{"formula": "CaBi4O9", "sg": "P2/c", "case": "(111) surface", "xc": "r²SCAN", "surface energy [J/m2]": 0.50}